α-sodium aluminate in R-3m; hybrid DFT (HSE06); computed Eg: 6.86 eV